At the DFT (PBEsol) level, an In dopant on a Zn site (14-fold site) in Ir4Zn3Si (I4/mmm, #139) (1 of 12 replaced) shows a near-Fermi-level density of states (DOS, window half-width ≈ 0.4 eV) of 0.277 states/eV per atom.